Simulation summary

Crystal	Symmetry	Method	Interband ε2 (3 eV)	Interband ε2 (5 eV)
LaIrSbO	P4/nmm	r²SCAN	8.2	9.9
SrZn6Ga4	P-6m2	r²SCAN	14	3.3